{"formula": "Nb2PdPt", "sg": "Cmmm", "xc": "r²SCAN", "Nb 4d orbital occupancy per atom": 4.2, "barycentre of the filled part of the Nb 4d band referenced to the Fermi energy [eV]": -2.38, "Pd 4d orbital occupancy per atom": 9.1, "barycentre of the filled part of the Pd 4d band referenced to the Fermi energy [eV]": -3.76, "Pt 5d orbital occupancy per atom": 8.8, "barycentre of the filled part of the Pt 5d band referenced to the Fermi energy [eV]": -4.12}
{"formula": "Pt₄PdZn₅", "sg": "P4/mmm, tetragonal", "xc": "HSE", "calculated bandgap energy [eV]": 0.00}